Sr2CuSi [R3m] was studied in PET-OMAD-S (machine-learned potential), where its ΔE_f equals -0.34 eV per atom.
Within r2SCAN, Rb3Er2SbS6 [C2/m] is found to have a ΔE_f of -1.70 eV per atom.
BaZrAs2 [P63/mmc] was studied in r2SCAN, where its ΔE_f equals -1.34 eV per atom.
Within r2SCAN, ordered Sc0.75Ga0.25N [Cmmm] is found to have a ΔE_f of -1.67 eV per atom.
Within PET-OMat-S (machine-learned potential), Ba2Rh2Zn [Immm] is found to have a ΔE_f of -0.24 eV per atom.
Within r2SCAN+U, Mg30CrTiO32 [P4/mmm] is found to have a ΔE_f of -2.97 eV per atom.
Within PET-OMat-S (machine-learned potential), CoPt8 [I4/mmm] is found to have a ΔE_f of -0.05 eV per atom.
Within LDA, ordered SnSe0.8Te0.2 [I4/mmm] (remark: doubtful: it includes the strain energy of another functional's geometry) is found to have a ΔE_f of -0.39 eV per atom.